Computed values

We ran r2SCAN shifted to the HSE06 gap on VP$_{4}$ [C2/c] and found that its long-wavelength refractive index is 4.02, its electronic dielectric constant is 16.2, its RI at 589 nm is 4.77, its long-wavelength Δn is 0.459, its birefringence at 589 nm is 1.065 and its photon energy at which the direct absorption coefficient reaches 1 μm⁻¹ is 1.27 eV. We ran r2SCAN shifted to the HSE06 gap on TaLaCa$_{2}$O$_{6}$ [C2/m] and found that its long-wavelength refractive index is 1.97, its electronic dielectric constant is 3.90, its RI at 589 nm is 2.01, its long-wavelength Δn is 0.030, its birefringence at 589 nm is 0.033 and its Abbe value is 35. We ran r2SCAN+U shifted to the HSE06 gap on monoclinic NaCo(SO4)F·2H2O [#11] and found that its long-wavelength refractive index is 1.55, its electronic dielectric constant is 2.41, its RI at 589 nm is 1.56, its long-wavelength Δn is 0.016, its birefringence at 589 nm is 0.017 and its Abbe value is 74. We ran r2SCAN+rVV10 shifted to the HSE06 gap on Nb$_{2}$TeS$_{3}$ [Pm] and found that its long-wavelength refractive index is 4.93, its electronic dielectric constant is 24.3, its RI at 589 nm is 3.03, its long-wavelength Δn is 2.553, its birefringence at 589 nm is 0.530 and its photon energy at which the direct absorption coefficient reaches 1 μm⁻¹ is 0.60 eV. We ran r2SCAN shifted to the HSE06 gap on UCr$_{2}$Na$_{2}$Se$_{6}$ [C2/m] and found that its long-wavelength refractive index is 2.57, its electronic dielectric constant is 6.61, its RI at 589 nm is 2.82, its long-wavelength Δn is 0.376, its birefringence at 589 nm is 0.662 and its photon energy at which the direct absorption coefficient reaches 1 μm⁻¹ is 1.74 eV. We ran r2SCAN shifted to the HSE06 gap on Ag2Nb4O11 [Cc] and found that its long-wavelength refractive index is 2.34, its electronic dielectric constant is 5.47, its RI at 589 nm is 2.43, its long-wavelength Δn is 0.114, its birefringence at 589 nm is 0.145 and its Abbe value is 19. When RuK$_{2}$Br$_{2}$Cl$_{4}$ [Fmmm] is calculated with r2SCAN+rVV10 shifted to the HSE06 gap, the long-wavelength refractive index is 2.03, the electronic dielectric constant is 4.13, the RI at 589 nm is 2.21, the long-wavelength Δn is 0.156, the birefringence at 589 nm is 0.282 and the photon energy at which the direct absorption coefficient reaches 1 μm⁻¹ is 2.78 eV. We ran r2SCAN+rVV10 shifted to the HSE06 gap on BiCeRb$_{2}$Se$_{4}$ [P2/m] and found that its long-wavelength refractive index is 2.32, its electronic dielectric constant is 5.36, its RI at 589 nm is 2.43, its long-wavelength Δn is 0.170, its birefringence at 589 nm is 0.212 and its photon energy at which the direct absorption coefficient reaches 1 μm⁻¹ is 4.09 eV. We ran r2SCAN+rVV10 shifted to the HSE06 gap on Nb$_{2}$Cs$_{5}$S$_{4}$Br$_{9}$ [Immm] and found that its long-wavelength refractive index is 1.99, its electronic dielectric constant is 3.95, its RI at 589 nm is 2.07, its long-wavelength Δn is 0.088, its birefringence at 589 nm is 0.127 and its Abbe value is 15. We ran r2SCAN shifted to the HSE06 gap on Bi$_{2}$Pb$_{3}$O$_{8}$ [C2/m] and found that its long-wavelength refractive index is 2.33, its electronic dielectric constant is 5.43, its RI at 589 nm is 2.51, its long-wavelength Δn is 0.091, its birefringence at 589 nm is 0.255 and its photon energy at which the direct absorption coefficient reaches 1 μm⁻¹ is 2.47 eV. We ran r2SCAN+rVV10 shifted to the HSE06 gap on C$_{14}$H$_{18}$F$_{4}$I$_{2}$N$_{2}$S$_{2}$ [P-1] and found that its long-wavelength refractive index is 1.81, its electronic dielectric constant is 3.27, its RI at 589 nm is 1.85, its long-wavelength Δn is 0.314, its birefringence at 589 nm is 0.365 and its Abbe value is 26. We ran r2SCAN shifted to the HSE06 gap on Y16Se16F15 [Pm] and found that its long-wavelength refractive index is 2.25, its electronic dielectric constant is 5.08 and its RI at 589 nm is 2.33. We ran r2SCAN+rVV10 shifted to the HSE06 gap on Fr4RhO4 [C2/m] and found that its long-wavelength refractive index is 2.08, its electronic dielectric constant is 4.34, its RI at 589 nm is 2.23, its long-wavelength Δn is 0.286, its birefringence at 589 nm is 0.403 and its photon energy at which the direct absorption coefficient reaches 1 μm⁻¹ is 2.49 eV. When NH$_{4}$BPO$_{4}$F [P2$_{1}$3] is calculated with r2SCAN shifted to the HSE06 gap, the long-wavelength refractive index is 1.51, the electronic dielectric constant is 2.27, the RI at 589 nm is 1.51, the Abbe value is 95, the photon energy at which the direct absorption coefficient reaches 1 μm⁻¹ is 8.11 eV and the calculated absorption onset energy minus bandgap is 0.30 eV. When RbTlZnBr4 [P21/m] is calculated with r2SCAN+rVV10 shifted to the HSE06 gap, the long-wavelength refractive index is 1.89, the electronic dielectric constant is 3.57, the RI at 589 nm is 1.94, the long-wavelength Δn is 0.044, the birefringence at 589 nm is 0.050 and the Abbe value is 25. When C$_{15}$H$_{15}$N$_{3}$OS [P-1] is calculated with r2SCAN+rVV10 shifted to the HSE06 gap, the long-wavelength refractive index is 1.91, the electronic dielectric constant is 3.65, the RI at 589 nm is 2.02, the long-wavelength Δn is 0.505, the birefringence at 589 nm is 0.649 and the Abbe value is 9.9.